Simulation summary

When K2TiSnCl8 in P2/m is calculated with r2SCAN+rVV10, the minimum titanium–chlorine bond distance d_min is 2.33 Å, the minimum tin–chlorine bond distance d_min is 2.66 Å and the minimum potassium–chlorine bond distance d_min is 2.97 Å.
We ran DFT-r2SCAN on RbAcTe2O8 in No. 12 and found that its minimum tellurium–oxygen bond distance d_min is 1.83 Å, its minimum actinium–oxygen bond distance d_min is 2.45 Å and its minimum rubidium–oxygen bond distance d_min is 2.85 Å.
We ran r2SCAN+rVV10 on Tl3Nd2SmSe6 in C2/m and found that its minimum samarium–selenium bond distance d_min is 2.93 Å, its minimum neodymium–selenium bond distance d_min is 2.96 Å and its minimum thallium–selenium bond distance d_min is 3.29 Å.
When Yb6Mn23 in No. 225 is calculated with DFT-r2SCAN, the smallest manganese–manganese separation d_min is 2.59 Å and the minimum ytterbium–manganese bond distance d_min is 3.09 Å.
We ran DFT-r2SCAN on K3ReO2(CN)4 in No. 2 and found that its minimum carbon–nitrogen bond distance d_min is 1.16 Å, its minimum rhenium–oxygen bond distance d_min is 1.79 Å and its minimum potassium–oxygen bond distance d_min is 2.79 Å.
When Sr2Mg2Al15 in No. 166 is calculated with DFT-r2SCAN, the smallest aluminum–aluminum separation d_min is 2.74 Å, the smallest magnesium–magnesium separation d_min is 2.87 Å and the minimum strontium–aluminum bond distance d_min is 3.36 Å.
When RbRhF4 in No. 140 is calculated with DFT-r2SCAN, the minimum rhodium–fluorine bond distance d_min is 1.97 Å and the minimum rubidium–fluorine bond distance d_min is 2.97 Å.
When HfMn3Rh4 in No. 229 is calculated with DFT-r2SCAN, the minimum hafnium–rhodium bond distance d_min is 2.68 Å and the minimum manganese–rhodium bond distance d_min is 2.68 Å.
We ran DFT-r2SCAN on Ca3Cu2Ga2 in Pbcm and found that its minimum copper–gallium bond distance d_min is 2.52 Å, its minimum calcium–copper bond distance d_min is 2.96 Å and its minimum calcium–gallium bond distance d_min is 2.99 Å.
We ran DFT-r2SCAN on Zn2Ga5Al4 in No. 2 and found that its smallest zinc–zinc separation d_min is 2.69 Å, its minimum gallium–aluminum bond distance d_min is 2.79 Å and its smallest gallium–gallium separation d_min is 2.83 Å.
When Fr2CuF6 in No. 139 is calculated with DFT-r2SCAN, the minimum copper–fluorine bond distance d_min is 1.76 Å and the minimum francium–fluorine bond distance d_min is 3.24 Å.
When CaCo2B2 in No. 70 is calculated with DFT-r2SCAN, the minimum cobalt–boron bond distance d_min is 1.96 Å and the minimum calcium–boron bond distance d_min is 2.81 Å.
When La3Co4Ga4 in No. 217 is calculated with DFT-r2SCAN, the minimum cobalt–gallium bond distance d_min is 2.38 Å and the minimum lanthanum–gallium bond distance d_min is 3.09 Å.
When Er2Ni12P7 in No. 174 is calculated with DFT-r2SCAN, the minimum nickel–phosphorus bond distance d_min is 2.13 Å and the minimum erbium–phosphorus bond distance d_min is 2.83 Å.
We ran DFT-r2SCAN on LuPd2Sn in No. 225 and found that its minimum lutetium–palladium bond distance d_min is 2.89 Å and its minimum palladium–tin bond distance d_min is 2.89 Å.
We ran DFT-r2SCAN on TiTa in No. 11 and found that its smallest titanium–titanium separation d_min is 2.69 Å and its minimum titanium–tantalum bond distance d_min is 2.72 Å.